DFT results

AgLiB2S4 (I-4); DFT-PBEsol; polycrystalline longitudinal sound velocity: 6.168 km/s; transverse sound velocity v_t of the polycrystalline aggregate: 3.197 km/s; θ_D^el: 430.8 K